First-principles data

Calculations on A15 Nb3Ga with DFT-r2SCAN yield a width of the hyperbolic range of photon energy of 0.00 eV, a chroma C* of 5, a lightness L* of 81, a redness a* of 1, a yellowness b* of 5 and a least plasma energy over polarisations of 4.57 eV.
Calculations on Ti5Ge3 (space group P63/mcm) with DFT-r2SCAN yield a width of the hyperbolic range of photon energy of 0.00 eV, a chroma C* of 7, a lightness L* of 78, a redness a* of 1, a yellowness b* of 7 and a least plasma energy over polarisations of 2.08 eV.
Calculations on BaAu3Sn4 (space group P4/mmm) with DFT-r2SCAN yield a width of the hyperbolic range of photon energy of 0.00 eV, a chroma C* of 3, a lightness L* of 81.4, a redness a* of 2, a yellowness b* of 2 and a least plasma energy over polarisations of 2.46 eV.
With DFT-r2SCAN, we obtain for Ta3SiN4 (space group Pm-3m) a width of the hyperbolic range of photon energy of 0.00 eV, a chroma C* of 6, a lightness L* of 87, a redness a* of 1, a yellowness b* of 6 and a least plasma energy over polarisations of 8.97 eV.